When V4NiGa3 (P-4m2, No. 115) (double counting: fixed, bands: pbesol, kelvin: 600) is calculated with PBEsol+DMFT at 600 K with a fixed double counting, the spectral weight on magnetic ions normalised to the total at the poorer edge of the DMFT energy gap, assigned 0 if there is no gap or a broad band sets it is 0.00 % and the electronic heat capacity coefficient by DMFT is 36.0 mJ/(mol K²).